Q: What does DFT-r2SCAN give for tetragonal Mn6NiPt (No. 123)?
A: The E_hull is 17 meV atom⁻¹, the E_coh per atom is 4.01 eV atom⁻¹, the N(EF) is 0.42 per eV per atom, the band value of the electronic specific heat coefficient is 7.84 mJ/(mol K²), the ρ_calc is 8.79 g cm⁻³ and the formation energy per atom including spin-orbit coupling is -0.293 eV atom⁻¹.

Task: estimate the DFT-r2SCAN result for tetragonal CeFe9Si4 (No. 140).
Answer: E_hull 19 meV atom⁻¹, E_coh per atom 4.91 eV atom⁻¹, N(EF) 0.76 per eV per atom, band value of the electronic specific heat coefficient 25.2 mJ/(mol K²) and ρ_calc 6.77 g cm⁻³